DFT results

Na3VS2Se2 (Fmm2) by r²SCAN => computed energy band gap 1.0 eV
yttrium zirconium nitride (Y2Zr3N4) (#166) by r²SCAN => computed energy band gap 0.0 eV
bismuth tungsten oxide (Bi14WO24) (#1) by r²SCAN => computed energy band gap 3.1 eV
yttrium platinum oxide (Y2PtO5) (#60) by r²SCAN => computed energy band gap 2.4 eV